| crystal | symmetry | method | remark | result |
|---|---|---|---|---|
| rhombohedral MgGeSe$_{3}$ | R$\bar{3}$ | DFT (LDA) | - | unit cell volume (hexagonal axes) 652.7 Å³; number of atoms in the cell 30 |
| tetragonal Tl$_{2}$SbBi | P$\bar{4}$m2 | DFT-PBEsol | - | unit cell volume 154.0 Å³; number of atoms in the cell 4 |
| triclinic V$_{2}$O$_{5}$ | P$\bar{1}$ | HISS | doubtful: it relaxed to a cell whose proportions differ from the given one's by over 8% | cell volume V 191.4 Å³; number of formula units Z 2 |
| tetragonal BiMg$_{2}$ | P4/nmm | r²SCAN+rVV10 | - | volume of the conventional unit cell 152.5 Å³; number of formula units Z 2 |